First-principles data

- Ca4SiN4 in P21/c, interstitial N, in the growth that favours it most: r2SCAN with HSE06 band edges (remark: further charges may be stable) formation energy with Fermi level at valence band top (charge -3) 8.40 eV
- rhombohedral Ba2BiTaO6 in R-3, [1-100]–[0001] shear strain: +3.6%: GLLB-SC electron effective mass 0.59 m_e
- trigonal La6GaTe5 in P-3m1, (01-14)-oriented surface: r2SCAN meta-GGA (remark: on (01−14), next to Ga and La) energy of H2's fragments side by side in r2SCAN -1.32 eV
- tetragonal KNaO in P4/nmm, hole-type charge carriers: r2SCAN + SOC highest power factor over relaxation time (300 K) 14 ×10¹⁰ W/(m K² s), highest power factor over relaxation time (600 K) 26 ×10¹⁰ W/(m K² s), highest power factor over relaxation time (900 K) 28 ×10¹⁰ W/(m K² s)
- orthorhombic CrNiRhPt in Pmmm: r2SCAN meta-GGA field gradient Vzz (Cr) -0.92 ×10²¹ V/m², quadrupole coupling size (Cr) 3.34 MHz, highest NQR line (Cr) 1.71 MHz, field gradient Vzz (Ni) -1.46 ×10²¹ V/m²
- non-crystalline Si:H (66 at.% Si and 34 at.% H, density 2.067 g/cm³): r2SCAN+rVV10 (remark: a learned potential made the glass) harmonic heat capacity (500 K) 1.04 J/(g K), harmonic heat capacity (600 K) 1.09 J/(g K)
- Ti2O3 in Cc: r2SCAN+U shifted to the HSE06 gap theoretical onset above band gap 0.24 eV, onset of direct absorption at 10 per μm 2.30 eV, direct absorption at 589 nm 6.0 per μm, efficiency of an ideal solar cell 0.5 μm thick by direct absorption 18.6 %
- monoclinic TiSi2C3 in Cm, neutral C monovacancy (site 4 of 6), supercell size: 48 atoms, reference: pure elements: DFT-LDA (remark: doubtful: it includes the strain energy of another functional's geometry) formation energy 2.77 eV
- tetragonal CSi4 in I-4m2: HSE06 hybrid DFT lowest optical phonon at the zone centre (negative if imaginary) 114.5 cm⁻¹
- orthorhombic Nd2US5 in Pnma: r2SCAN+U and PBEsol+U static dielectric constant 20.3
- orthorhombic Hf2Pd8P in Immm: r2SCAN meta-GGA reflectance (450 nm) 50 %, reflectance (550 nm) 48 %, reflectance (633 nm) 45 %, reflectance (650 nm) 45 %
- Ru1.125Ta1.875N5 in Cmcm, random solid solution: r2SCAN meta-GGA (remark: One of its two starts of the spins gave no result, and may have been far lower, so its energies are only upper limits) mixing energy 110.3 meV/atom, interaction parameter 1.255 eV per shared site, density 8.71 g/cm³, volume above Vegard's law 0.5 %